First-principles data

Se₅Ti [Cmcm] by vdW-DF3-opt2 → total spin moment 0.00 μB per formula unit
PtSi₄V₃ [Pm] by DFT (PBE) (remark: another spin order may be lower) → net magnetic moment 0.96 μB per formula unit
I₆K₂Mn [P2₁/c] by DFT (PBE) → total magnetic moment per formula unit 0.00 μB
FeN₃Sr₃ [P2₁/c] by r2SCAN meta-GGA (remark: the magnetic order is undecided) → net magnetic moment 2.00 μB per formula unit
Al₈CoFe₄NiPd₂ [I4/mmm] by r²SCAN+rVV10 → total magnetic moment 2.53 μB/formula unit
CuLaSi [P6₃/mmc] by r2SCAN meta-GGA → net magnetic moment 0.00 μB per formula unit
HgMg₂MnTe₄ [P3m1] by r²SCAN+rVV10 (remark: not the ground state) → M_tot per f.u. 5.00 μB
claudetite II (As₂O₃) by r²SCAN+D4 → magnetic moment 0.00 μB/formula unit
CsNaP₄Pd₄ [P4/mmm] by r2SCAN meta-GGA → net moment 0.00 μB/formula unit
BiIn₂Se [R-3m] by r²SCAN+rVV10 → total magnetic moment 0.00 μB/formula unit
half-Heusler LiMgP [F-43m] by r²SCAN+rVV10 → total magnetic moment 0.00 μB/formula unit
At₂GdH [P6₃/mmc] by rVV10+SOC (remark: other calculations of this phase find no net moment) → M_tot per f.u. 6.96 μB
Co₃O₆Te [R3] by HSE06 hybrid DFT (remark: not the ground state) → total magnetic moment 9.0 μB per formula unit
Sc4As3 [P4/nmm] by r²SCAN+rVV10 (remark: the magnetic order is undecided) → magnetic moment 0.48 μB per formula unit
Co4Pt [Immm] by DFT-LDA (remark: another spin order may be lower) → net moment per formula unit 6.98 μB
MnFe5GeGa [Amm2] by HSE06 hybrid DFT (remark: another spin order may be lower) → net moment per formula unit 18.64 μB
F₄LiNi [P-42₁m] by HSE06 hybrid DFT → magnetic moment 1.00 μB per formula unit
BaSm2PtO5 [P4/mbm] by DFT (PBE) (remark: 4f moments left out) → net magnetic moment 0.00 μB per formula unit
Ta2O5 [C2] by r2SCAN meta-GGA → total magnetic moment 0.00 μB/formula unit
Os₂Si₂Tm [I4/mmm] by r2SCAN meta-GGA (remark: 4f moments left out) → net moment 0.00 μB/formula unit
Cu₃Mn₃O₈ [P4₃2₁2] by r²SCAN+U → net magnetic moment 8.00 μB per formula unit
Ga₃Rb [I-4m2] by DFT (PBE) → M_tot per f.u. 0.00 μB
CdI2-type Cl₂V [P-3m1] by PBE+U (remark: in its own antiferromagnetic order) → net magnetic moment 0.00 μB per formula unit
Mn2PBr [P3m1] by rev-vdW-DF2 → magnetic moment 0.18 μB per formula unit